DFT results

Within r2SCAN meta-GGA, CaSb (P6₃/mmc, No. 194) ((0001) in-plane biaxial strain of +4.5%) (remark: doubtful: the k-mesh, or the interpolation on it, may be too coarse) is found to have a length of lattice vector c of 6.368 Å, a density of 3.888 g/cm³, an average nearest-neighbor distance of 3.242 Å, a shortest Ca–X distance (X in the first shell) of 3.300 Å, a maximum distance from Ca to its first-shell neighbors of 3.300 Å and an εzz (z normal to the (0001) plane) of -2.992 %.
Within r2SCAN meta-GGA, Hf2SiGeO8 (I-4m2) is found to have a lowest optical-branch frequency at the BZ center (negative for an imaginary mode) of 128.5 cm^-1.
Within AM05, AlGa₅P₄Sb₂ (Cm, No. 8) (remark: doubtful: it includes the strain energy of another functional's geometry) is found to have a ΔHf of -0.24 eV per atom.
PuY₄Se₅ (Immm, No. 71) was studied in r2SCAN meta-GGA, where its Fermi-level DOS including spin-orbit effects equals 0.58 per eV per atom.
Within r2SCAN meta-GGA, AuTi₂ (I4/mmm, No. 139) is found to have a density of states within about 0.2 eV of the Fermi energy of 0.425 states/eV per atom and an average Fermi velocity of 4.276 10⁵ m/s.
In₃CuP₂S₂ (P-4m2, No. 115) was studied in HSE06 + spin-orbit coupling, where its Seebeck coefficient α at 600 K without doping equals -653 μV K⁻¹ and its Seebeck coefficient α at 900 K without doping equals -438 μV K⁻¹.
Within r2SCAN meta-GGA, GaAu₂RhSc₄ (R-3m, No. 166) is found to have a density of 8.309 g/cm³, an average nearest-neighbor distance of 2.829 Å, a length of lattice vector a of 4.733 Å, a length of lattice vector c of 23.07 Å and an Au-site bond length averaged over the 14 nearest neighbours of 3.089 Å.
D019 Ir₃W was studied in DFT-LDA (remark: doubtful: it includes the strain energy of another functional's geometry), where its ΔHf equals -0.37 eV per atom.
Within r2SCAN meta-GGA, C40 CrSi2 (P6222) (remark: signs depend on the cell's orientation) is found to have a linear electrooptic coefficient r41 (electronic only) of 0.00 pm/V.
Within r2SCAN meta-GGA, AlTa₂C MAX phase (P6₃/mmc, No. 194) is found to have a second-order elastic constant C11 of 359 GPa, a second-order elastic constant C12 of 134 GPa, a second-order elastic constant C13 of 134 GPa, a second-order elastic constant C33 of 350 GPa and a second-order elastic constant C44 of 162 GPa.
ZnPd₂Cr (Fmmm, No. 69) was studied in r2SCAN meta-GGA, where its mean atomic volume equals 14.4 A^3/atom.
Within r²SCAN with HSE06 band edges, Ca2N on 4H-SiC(0001) (remark: this method failed its lab check) is found to have an n-type Schottky barrier height of 1.24 eV and a p-type Schottky barrier height of 1.89 eV.
Within r²SCAN+rVV10, WIrAu₂Se₆ (P2₁, No. 4) is found to have a total magnetic moment per atom of 0.00 Bohr magnetons per atom.
Within r²SCAN with HSE06 band edges, a H interstitial (Hᵢ) in tetragonal TiBaO₃ (remark: By its imaginary polar vibration the perfect crystal would distort at 0 K, and these numbers are for the undistorted form) is found to have an E_CBM - E(1+/0) of 0.00 eV.
Within r2SCAN meta-GGA, ordered MgS₀.₅Se₀.₂₅Te₀.₂₅ (Cm, No. 8) is found to have a mean atomic volume of 26.1 A^3/atom.
Within r2SCAN meta-GGA, CaSnF6 (Fm-3m) is found to have a ΔHf of -3.32 eV per atom.